β-manganese pyrovanadate / PBE0 / total magnetic moment per formula unit 10.00 μB
molybdenum trifluoride (Pm$\bar{3}$m) / r2SCAN+U / total magnetic moment per formula unit 0.00 μB
MoSI (F$\bar{4}$3m) / r2SCAN / total magnetic moment per formula unit 0.00 μB
Co$_5$Si (P$\bar{3}$m1) / PBEsol+SOC / total magnetic moment per formula unit 7.00 μB
Ca3SnO2 (P63/mmc) / r2SCAN / total magnetic moment per formula unit 0.00 μB
silver tetrachloroaurate (I4/mcm) / r2SCAN+rVV10 / total magnetic moment per formula unit 0.00 μB
WBi$_2$Ba$_2$K$_2$TeO$_{12}$ (P2/m) / r2SCAN / total magnetic moment per formula unit 0.00 μB
Na$_2$SbBr$_4$ (I4/mmm) / r2SCAN+rVV10 (remark: the magnetic order is undecided) / total magnetic moment per formula unit 0.00 μB
NbAgO$_4$ (P1) / r2SCAN / total magnetic moment per formula unit 0.00 μB
Hf3IrGa5 (P-62m) / r2SCAN / total magnetic moment per formula unit 0.00 μB
AcLaO$_2$ (R$\bar{3}$m) / r2SCAN / total magnetic moment per formula unit 0.00 μB
Rb$_2$TaO$_4$H (P1) / r2SCAN / total magnetic moment per formula unit 0.00 μB
SiSe$_4$ (I$\bar{4}$2d) / r2SCAN+rVV10 / total magnetic moment per formula unit 0.00 μB
NbCoPt6 (C2/m) / r2SCAN / total magnetic moment per formula unit 2.51 μB
zinc orthostannate (R$\bar{3}$) / r2SCAN / total magnetic moment per formula unit 0.00 μB
TaTlO$_3$ (Pm$\bar{3}$m) / PBEsol / total magnetic moment per formula unit 0.00 μB